Calculated properties

Task: estimate the r²SCAN+rVV10 result for KMgH₃ (110) [Pm3̄m]/CoAl₂O₄ (110) [Fd3̄m].
Answer: work of separation 2.21 J/m², shortest distance across 1.67 Å and interface dipole -1.50 eV

Q: What does r²SCAN+D3(BJ)-ATM give for LiSnBr3 (P21/m) (+3.38% shear strain between [100] and [010])?
A: The energy relative to the unstrained cell is 0.281 meV/atom and the shear stress is 0.084 GPa.

Q: What does r²SCAN give for Zr3In3Al2 (P-62m)?
A: The formation energy is -0.40 eV per atom.

Task: estimate the r²SCAN+rVV10 result for I4/mcm Ni2B(101) on P-4m2 InGaP2(001) [zincblende (100)].
Answer: shortest distance across 2.10 Å and interface dipole 0.29 eV

Task: estimate the r²SCAN+rVV10 with HSE06 band edges result for Ba₂ZnAs₂ (010) [Ibam] contacted by CaAg (010) [Cmcm] (remark: this method failed a lab check: a barrier's change between two metals on one substrate).
Answer: electron barrier 0.0499 eV and hole barrier 1.07 eV

Task: estimate the r²SCAN result for Au₄Zn₃Ga intermetallic (I4/mmm, tetragonal).
Answer: elastic constant (C11) 172 GPa, elastic constant (C12) 90.1 GPa, elastic constant (C13) 125 GPa, elastic constant (C33) 132 GPa, elastic constant (C44) 34.9 GPa and elastic constant (C66) 5.4 GPa

Task: estimate the r²SCAN result for the Si 2p level in tetragonal barium magnesium disilicate (reference: silicon, in space group 227).
Answer: binding energy from the valence band top 99.02 eV, binding energy shift 0.23 eV, initial state part of the shift -2.07 eV and screening part of the shift 2.30 eV

Task: estimate the r²SCAN+U+rVV10 shifted to the HSE06 gap result for Ti₂I₃Cl₃ (Pm, monoclinic).
Answer: refractive index at long wavelengths 2.15, electronic permittivity 4.62, refractive index at 589 nm 2.33, birefringence at long wavelengths 0.242, birefringence at 589 nm 0.355 and onset of direct absorption at 1 per μm 2.36 eV